According to HSE06, a vacancy of Ge next to a vacancy of Ge in zinc-blende SiGe in F-43m (an ordered alloy) (remark: v_Ge–v_Ge(0) can rearrange into a lower defect; another spin is within 0.1 eV) has a net spin moment (charge 0) of 0 μB.